First-principles data

monoclinic tantalum disilicide (space group C2/m) by revTPSS => density of states N(E) averaged over approximately EF ± 0.2 eV 0.544 states/eV per atom